- Ta3Mo5 (P4/mmm): EAM (force field) cell volume V 131.2 Å³, number of formula units Z 1
- Ga3AlSb4 (Cm): DFT-r2SCAN unit cell volume 464.8 Å³, number of atoms in the cell 16, volume per atom 29.05 Å³